Nb2ZrP (Cmcm) was studied in DFT-r2SCAN, where its color coordinate L* equals 77, its CIELAB a* equals 0.00, its CIE b* equals 1 and its C* (CIELAB color) equals 1.
Y8P3OS4 (R-3m) was studied in DFT-r2SCAN, where its color coordinate L* equals 50, its CIELAB a* equals 47, its CIE b* equals 7 and its C* (CIELAB color) equals 47.